Calculated properties

At the r2SCAN level, CdIn3GeN5 [P2_1] shows a net moment per formula unit of 0.00 μB. At the r2SCAN level, ScIn3O6 [C2] shows a net moment per formula unit of 0.00 μB. At the r2SCAN level, TaNiRuPt [Pmmm] shows a net moment per formula unit of 0.70 μB. According to vdW-DF2, perovskite potassium cobalt trifluoride (remark: in its own antiferromagnetic order) has a net moment per formula unit of 0.00 μB. At the r²SCAN+rVV10 level, PtOF2 [Cc] shows a net moment per formula unit of 0.00 μB. According to PBEsol, Sc3TiN3 [Cm] has a net moment per formula unit of 0.00 μB. At the r²SCAN+U level, BaMnCr2O8 [P-3m1] shows a net moment per formula unit of 5.00 μB. According to r²SCAN+rVV10, Cs2ZnBrF3 [P4mm] has a net moment per formula unit of 0.00 μB.